DFT results

Within r2SCAN with spin–orbit coupling, holes in Dion–Jacobson layered perovskite CsBa2Nb3O10 is found to have an absolute Seebeck coefficient S(T = 300 K) at doping level N = 1e+18 cm⁻³ of 620 μV K⁻¹, an absolute Seebeck coefficient S(T = 300 K) at doping level N = 1e+19 cm⁻³ of 421 μV K⁻¹, an absolute Seebeck coefficient S(T = 300 K) at doping level N = 1e+20 cm⁻³ of 226 μV K⁻¹ and an absolute Seebeck coefficient S(T = 300 K) at doping level N = 1e+21 cm⁻³ of 88 μV K⁻¹. Within r2SCAN with spin–orbit coupling, holes in F6 Ge1 Sr1 (R-3, No. 148) (remark: The holes are so heavy that they may hop rather than move in bands, which the calculation assumes) is found to have an absolute Seebeck coefficient S(T = 300 K) at doping level N = 1e+18 cm⁻³ of 839 μV K⁻¹, an absolute Seebeck coefficient S(T = 300 K) at doping level N = 1e+19 cm⁻³ of 640 μV K⁻¹, an absolute Seebeck coefficient S(T = 300 K) at doping level N = 1e+20 cm⁻³ of 442 μV K⁻¹ and an absolute Seebeck coefficient S(T = 300 K) at doping level N = 1e+21 cm⁻³ of 245 μV K⁻¹. Within r2SCAN with spin–orbit coupling, electrons as charge carriers in beta-NaVO3 (remark: The electrons are so heavy that they may hop rather than move in bands, which the calculation assumes) is found to have an absolute Seebeck coefficient S(T = 300 K) at doping level N = 1e+18 cm⁻³ of -793 μV K⁻¹, an absolute Seebeck coefficient S(T = 300 K) at doping level N = 1e+19 cm⁻³ of -595 μV K⁻¹, an absolute Seebeck coefficient S(T = 300 K) at doping level N = 1e+20 cm⁻³ of -398 μV K⁻¹ and an absolute Seebeck coefficient S(T = 300 K) at doping level N = 1e+21 cm⁻³ of -209 μV K⁻¹. Holes in Cu2 O2 S1 Se1 Y2 (P4mm, No. 99) was studied in r2SCAN with spin–orbit coupling, where its absolute Seebeck coefficient S(T = 300 K) at doping level N = 1e+18 cm⁻³ equals 599 μV K⁻¹, its absolute Seebeck coefficient S(T = 300 K) at doping level N = 1e+19 cm⁻³ equals 404 μV K⁻¹, its absolute Seebeck coefficient S(T = 300 K) at doping level N = 1e+20 cm⁻³ equals 222 μV K⁻¹ and its absolute Seebeck coefficient S(T = 300 K) at doping level N = 1e+21 cm⁻³ equals 80 μV K⁻¹. Holes in F9 Ga2 In1 (P321, No. 150) was studied in r2SCAN with spin–orbit coupling (remark: The holes are so heavy that they may hop rather than move in bands, which the calculation assumes), where its absolute Seebeck coefficient S(T = 300 K) at doping level N = 1e+18 cm⁻³ equals 768 μV K⁻¹, its absolute Seebeck coefficient S(T = 300 K) at doping level N = 1e+19 cm⁻³ equals 569 μV K⁻¹, its absolute Seebeck coefficient S(T = 300 K) at doping level N = 1e+20 cm⁻³ equals 372 μV K⁻¹ and its absolute Seebeck coefficient S(T = 300 K) at doping level N = 1e+21 cm⁻³ equals 183 μV K⁻¹. Holes in Li2 Mg1 Si1 (P-43m, No. 215) was studied in r2SCAN with spin–orbit coupling (remark: The undoped crystal's own electrons and holes change the coefficient by 10 μV/K or more up to 10¹⁹ per cm³ at 600 K and up to 10²⁰ at 900 K, and the second set's often at heavier doping and lower temperature too. Those values hang on the gap, and on giving electrons and holes the same relaxation time. r2SCAN usually makes a gap too narrow. HSE06 gives these bands a gap of 0.49 eV), where its absolute Seebeck coefficient S(T = 300 K) at doping level N = 1e+18 cm⁻³ equals 575 μV K⁻¹, its absolute Seebeck coefficient S(T = 300 K) at doping level N = 1e+19 cm⁻³ equals 380 μV K⁻¹, its absolute Seebeck coefficient S(T = 300 K) at doping level N = 1e+20 cm⁻³ equals 191 μV K⁻¹ and its absolute Seebeck coefficient S(T = 300 K) at doping level N = 1e+21 cm⁻³ equals 48 μV K⁻¹. Electrons as charge carriers in Al2 O4 Sn1 (Ama2, No. 40) was studied in r2SCAN with spin–orbit coupling, where its absolute Seebeck coefficient S(T = 300 K) at doping level N = 1e+18 cm⁻³ equals -584 μV K⁻¹, its absolute Seebeck coefficient S(T = 300 K) at doping level N = 1e+19 cm⁻³ equals -387 μV K⁻¹, its absolute Seebeck coefficient S(T = 300 K) at doping level N = 1e+20 cm⁻³ equals -203 μV K⁻¹ and its absolute Seebeck coefficient S(T = 300 K) at doping level N = 1e+21 cm⁻³ equals -61 μV K⁻¹. Within HSE06 with spin–orbit coupling, electrons as charge carriers in Ga1 Mg1 Y1 (P-62m, No. 189) is found to have an absolute Seebeck coefficient S(T = 300 K) at doping level N = 1e+18 cm⁻³ of -11 μV K⁻¹, an absolute Seebeck coefficient S(T = 300 K) at doping level N = 1e+19 cm⁻³ of -11 μV K⁻¹, an absolute Seebeck coefficient S(T = 300 K) at doping level N = 1e+20 cm⁻³ of -12 μV K⁻¹ and an absolute Seebeck coefficient S(T = 300 K) at doping level N = 1e+21 cm⁻³ of -21 μV K⁻¹. Within r2SCAN with spin–orbit coupling, holes in Bi14 Mo5 O36 (C2, No. 5) (remark: The holes are so heavy that they may hop rather than move in bands, which the calculation assumes) is found to have an absolute Seebeck coefficient S(T = 300 K) at doping level N = 1e+18 cm⁻³ of 748 μV K⁻¹, an absolute Seebeck coefficient S(T = 300 K) at doping level N = 1e+19 cm⁻³ of 549 μV K⁻¹, an absolute Seebeck coefficient S(T = 300 K) at doping level N = 1e+20 cm⁻³ of 351 μV K⁻¹ and an absolute Seebeck coefficient S(T = 300 K) at doping level N = 1e+21 cm⁻³ of 152 μV K⁻¹. Within HSE06 with spin–orbit coupling, electrons as charge carriers in Ba1 Ge1 O3 (P212121, No. 19) is found to have an absolute Seebeck coefficient S(T = 300 K) at doping level N = 1e+18 cm⁻³ of -382 μV K⁻¹, an absolute Seebeck coefficient S(T = 300 K) at doping level N = 1e+19 cm⁻³ of -193 μV K⁻¹ and an absolute Seebeck coefficient S(T = 300 K) at doping level N = 1e+20 cm⁻³ of -58 μV K⁻¹. Within r2SCAN with spin–orbit coupling, holes in Ba7 O24 Sr1 Ti8 (I4mm, No. 107) is found to have an absolute Seebeck coefficient S(T = 300 K) at doping level N = 1e+18 cm⁻³ of 639 μV K⁻¹, an absolute Seebeck coefficient S(T = 300 K) at doping level N = 1e+19 cm⁻³ of 441 μV K⁻¹, an absolute Seebeck coefficient S(T = 300 K) at doping level N = 1e+20 cm⁻³ of 247 μV K⁻¹ and an absolute Seebeck coefficient S(T = 300 K) at doping level N = 1e+21 cm⁻³ of 78 μV K⁻¹. Within r2SCAN with spin–orbit coupling, electrons as charge carriers in 15R-SiC is found to have an absolute Seebeck coefficient S(T = 300 K) at doping level N = 1e+18 cm⁻³ of -467 μV K⁻¹, an absolute Seebeck coefficient S(T = 300 K) at doping level N = 1e+19 cm⁻³ of -273 μV K⁻¹, an absolute Seebeck coefficient S(T = 300 K) at doping level N = 1e+20 cm⁻³ of -106 μV K⁻¹ and an absolute Seebeck coefficient S(T = 300 K) at doping level N = 1e+21 cm⁻³ of -25 μV K⁻¹. Within r2SCAN with spin–orbit coupling, holes in LaGeS3 (P21/c) is found to have an absolute Seebeck coefficient S(T = 300 K) at doping level N = 1e+18 cm⁻³ of 516 μV K⁻¹, an absolute Seebeck coefficient S(T = 300 K) at doping level N = 1e+19 cm⁻³ of 320 μV K⁻¹, an absolute Seebeck coefficient S(T = 300 K) at doping level N = 1e+20 cm⁻³ of 141 μV K⁻¹ and an absolute Seebeck coefficient S(T = 300 K) at doping level N = 1e+21 cm⁻³ of 38 μV K⁻¹. Within HSE06 with spin–orbit coupling, electrons as charge carriers in Ba2 N2 O11 Ti6 (Cm, No. 8) is found to have an absolute Seebeck coefficient S(T = 300 K) at doping level N = 1e+18 cm⁻³ of -640 μV K⁻¹, an absolute Seebeck coefficient S(T = 300 K) at doping level N = 1e+19 cm⁻³ of -442 μV K⁻¹, an absolute Seebeck coefficient S(T = 300 K) at doping level N = 1e+20 cm⁻³ of -250 μV K⁻¹ and an absolute Seebeck coefficient S(T = 300 K) at doping level N = 1e+21 cm⁻³ of -89 μV K⁻¹. Within HSE06 with spin–orbit coupling, holes in AgCd2AlO4 (I-42m) is found to have an absolute Seebeck coefficient S(T = 300 K) at doping level N = 1e+18 cm⁻³ of 725 μV K⁻¹, an absolute Seebeck coefficient S(T = 300 K) at doping level N = 1e+19 cm⁻³ of 527 μV K⁻¹, an absolute Seebeck coefficient S(T = 300 K) at doping level N = 1e+20 cm⁻³ of 330 μV K⁻¹ and an absolute Seebeck coefficient S(T = 300 K) at doping level N = 1e+21 cm⁻³ of 145 μV K⁻¹. Electrons as charge carriers in Bi2 O1 Se2 (P4/nmm, No. 129) was studied in HSE06 with spin–orbit coupling, where its absolute Seebeck coefficient S(T = 300 K) at doping level N = 1e+18 cm⁻³ equals -445 μV K⁻¹, its absolute Seebeck coefficient S(T = 300 K) at doping level N = 1e+19 cm⁻³ equals -246 μV K⁻¹, its absolute Seebeck coefficient S(T = 300 K) at doping level N = 1e+20 cm⁻³ equals -68 μV K⁻¹ and its absolute Seebeck coefficient S(T = 300 K) at doping level N = 1e+21 cm⁻³ equals -23 μV K⁻¹.